First-principles data

IrPd in P-6m2
functional: PET-OMat-S (machine-learned potential)
volume of the conventional unit cell (2 atoms): 29.68 Å³
volume per atom: 14.84 Å³

LuCsTe2 in No. 166
functional: PBEsol
volume of the conventional unit cell (hexagonal axes): 438.9 Å³
number of atoms in the cell: 12
volume per atom: 36.58 Å³